Simulation summary

Pd$_2$Al$_{13}$ [No. 2] by r2SCAN → shear modulus 48.0 GPa, modulus of elasticity 125 GPa, Poisson's ratio ν 0.30, density ρ 4.02 g/cm³, bulk modulus of elasticity 107 GPa, A^U 0.29
SrCaMgAsP [Cmc21] by r2SCAN+rVV10 → shear modulus 34.6 GPa, modulus of elasticity 83.9 GPa, Poisson's ratio ν 0.21, density ρ 3.39 g/cm³, bulk modulus of elasticity 47.0 GPa, A^U 0.41
RuO$_2$ [No. 136] by r2SCAN → shear modulus 109 GPa, modulus of elasticity 288 GPa
alluaudite NaFe$_3$(PO$_4$)$_3$ by r2SCAN+U → shear modulus 52.6 GPa, modulus of elasticity 136 GPa, Poisson's ratio ν 0.30, density ρ 3.72 g/cm³, bulk modulus of elasticity 110 GPa, A^U 0.61
Pr$_2$OSe$_2$ [No. 14] by r2SCAN → shear modulus 35.2 GPa, modulus of elasticity 91.6 GPa, Poisson's ratio ν 0.30, density ρ 6.29 g/cm³, bulk modulus of elasticity 76.5 GPa, A^U 0.28
BaSrPdSi$_3$ [No. 69] by r2SCAN → shear modulus 39.0 GPa, modulus of elasticity 97.7 GPa, Poisson's ratio ν 0.25, density ρ 4.68 g/cm³, bulk modulus of elasticity 64.3 GPa, A^U 0.34
Sc8Cu2In [C2/m] by r2SCAN → shear modulus 31.0 GPa, modulus of elasticity 80.7 GPa, Poisson's ratio ν 0.30, density ρ 4.22 g/cm³, bulk modulus of elasticity 67.2 GPa, A^U 1.6
Sc2SnC [P63/mmc] by r2SCAN → shear modulus 68.8 GPa, modulus of elasticity 168 GPa